Computed values

Q: What does r²SCAN give for SrIrGa (space group No. 129)?
A: The colour CIELAB (L*) is 75, the colour CIELAB (a*) is 1, the colour CIELAB (b*) is 11 and the colour CIELAB (C*) is 11.

Task: estimate the r²SCAN result for Sc3Ru3GeAs2 (space group P-62m).
Answer: colour CIELAB (L*) 74, colour CIELAB (a*) 1, colour CIELAB (b*) -2 and colour CIELAB (C*) 2

Q: What does r²SCAN give for ThZnGe2 (space group No. 139)?
A: The colour CIELAB (L*) is 77, the colour CIELAB (a*) is -1, the colour CIELAB (b*) is -5 and the colour CIELAB (C*) is 6.

Q: What does r²SCAN+rVV10 give for Na3PTe4 (space group No. 217)?
A: The colour CIELAB (L*) is 62, the colour CIELAB (a*) is -1, the colour CIELAB (b*) is -4 and the colour CIELAB (C*) is 4.

Q: What does r²SCAN give for ZrTaNb4 (space group No. 12)?
A: The colour CIELAB (L*) is 77, the colour CIELAB (a*) is 3, the colour CIELAB (b*) is 0.00 and the colour CIELAB (C*) is 3.

Task: estimate the r²SCAN result for Pt2As (space group No. 194).
Answer: colour CIELAB (L*) 81, colour CIELAB (a*) 0.00, colour CIELAB (b*) 7 and colour CIELAB (C*) 7

Q: What does r²SCAN give for Zr2MnFe (space group No. 123)?
A: The colour CIELAB (L*) is 72, the colour CIELAB (a*) is 1, the colour CIELAB (b*) is -2 and the colour CIELAB (C*) is 2.

Task: estimate the r²SCAN result for L12 CrPt3 (space group No. 221).
Answer: colour CIELAB (L*) 85, colour CIELAB (a*) -2, colour CIELAB (b*) 6 and colour CIELAB (C*) 6

Task: estimate the r²SCAN result for Y2RhAgGa4 (space group No. 38).
Answer: colour CIELAB (L*) 76, colour CIELAB (a*) 3, colour CIELAB (b*) 4 and colour CIELAB (C*) 5

Q: What does r²SCAN give for LaPd2Si (space group No. 63)?
A: The colour CIELAB (L*) is 73, the colour CIELAB (a*) is 5, the colour CIELAB (b*) is 6 and the colour CIELAB (C*) is 8.

Task: estimate the r²SCAN result for Mn2NiRhN (space group No. 123).
Answer: colour CIELAB (L*) 80, colour CIELAB (a*) -4, colour CIELAB (b*) 5 and colour CIELAB (C*) 7

Q: What does r²SCAN+rVV10 give for Hf2SbTe2 (space group No. 166)?
A: The colour CIELAB (L*) is 66, the colour CIELAB (a*) is -3, the colour CIELAB (b*) is -5 and the colour CIELAB (C*) is 6.